According to DFT (r2SCAN), Ti3CdC2 MAX phase has a net magnetic moment of 0.00 μB/formula unit.
At the DFT (r2SCAN) level, cubic Ca3Ir2 [P4132, cubic] shows a magnetic moment of 0.84 μB/formula unit.
According to DFT (PBE), BaLaScO4 [Aem2] has a net moment of 0.00 μB/formula unit.
According to r2SCAN+rVV10, Sr2OI2 [Ibam] has a net magnetic moment of 0.00 μB/formula unit.
At the DFT (r2SCAN) level, orthorhombic CoMoSi4 [Cmmm, orthorhombic] (remark: another spin order may be lower) shows a total magnetic moment of 1.91 μB/formula unit.
At the DFT (PBEsol) level, tetragonal HfFeCoNi [P4mm, tetragonal] (remark: another spin order may be lower) shows a net magnetic moment of 3.56 μB/formula unit.
According to r2SCAN+rVV10, orthorhombic IrGe [Pnma, orthorhombic] has a magnetic moment of 0.00 μB/formula unit.
According to DFT (r2SCAN), trigonal Mo3SiP5 [P31m, trigonal] has a total spin moment of 0.00 μB per formula unit.
At the r2SCAN+D4 level, AsNTeO7 [C2] shows a net magnetic moment of 0.00 μB/formula unit.
According to DFT (r2SCAN), tetragonal Fe9Ni2Ir5 [P4/mmm, tetragonal] has a magnetic moment of 34.20 μB per formula unit.
According to DFT-LDA, tetragonal WRhNi6 [I4/mmm, tetragonal] has a total spin moment of 0.00 μB per formula unit.
According to DFT (PBE), Ti4SiTe2 [I4/mcm] has a magnetic moment of 0.00 μB per formula unit.